formula & symmetry & method & remark & result \\
\hline
Al$_2$GeO & #122 & PBEsol & - & volume of the conventional unit cell 251.7 Å³; number of formula units Z 4 \\
NbIr$_3$ & #166 & LDA & - & unit cell volume (hexagonal axes) 173.1 Å³; number of formula units Z 3 \\
MgZrF6 & R-3 & r2SCAN & - & cell volume V (hexagonal axes) 366.0 Å³; number of atoms in the cell 24; volume per atom 15.25 Å³ \\
AgCuB$_2$S$_4$ & #82 & r2SCAN & - & cell volume (Z = 2) 242.4 Å³ \\
KAuSn & I4/mmm & r2SCAN & - & cell volume 362.3 Å³; number of formula units Z 4; volume per atom 30.19 Å³ \\
ScGeSi & #22 & PBE & - & volume of the unit cell 450.8 Å³; number of formula units Z 8; volume per atom 18.78 Å³ \\
GaAl3O6 & Pm & MACE-MPA-0 (machine-learned potential) & - & unit cell volume 96.88 Å³; number of formula units Z 1; volume per atom 9.688 Å³ \\
FeB$_2$O$_4$ & #20 & r²SCAN+U & - & cell volume 240.5 Å³; number of formula units Z 4; volume per atom 8.590 Å³ \\
Al$_8$Ge & #139 & r²SCAN+rVV10 & - & volume of the unit cell 289.3 Å³; number of atoms in the cell 18 \\
ordered PbS$_{0.2}$Te$_{0.4}$Se$_{0.4}$ & #44 & HSE06 & - & unit cell volume (20 atoms) 619.2 Å³; volume per atom 30.96 Å³ \\
InAl$_2$NAs$_2$ & #8 & MACE-MPA-0 (machine-learned potential) & doubtful: it relaxed to a cell whose proportions differ from the given one's by over 8% & cell volume V 233.1 Å³; number of formula units Z 2 \\
Zn6SeSTe4 & C222 & Stillinger-Weber (force field) & - & volume of the unit cell (24 atoms) 623.6 Å³; volume per atom 25.99 Å³ \\